{"formula": "LaZr2Co9", "sg": "R-3m", "xc": "r2SCAN", "average net Bader charge per La atom [e]": 1.31, "average net Bader charge per Zr atom [e]": 1.46, "average net Bader charge per Co atom [e]": -0.47}
{"formula": "RbCdB3O6", "sg": "C2/c", "xc": "r2SCAN", "average net Bader charge per Rb atom [e]": 0.89, "average net Bader charge per Cd atom [e]": 1.39, "average net Bader charge per B atom [e]": 2.41, "average net Bader charge per O atom [e]": -1.59}